| Compound | Symmetry | Functional | Result |
|---|---|---|---|
| ZnBeSe₂ | I-42d | HSE06 | unit cell volume (16 atoms) 319.4 Å³; volume per atom 19.96 Å³ |
| FeInO₃ | Pna2₁ | r²SCAN | volume of the unit cell 485.2 Å³; number of formula units Z 8 |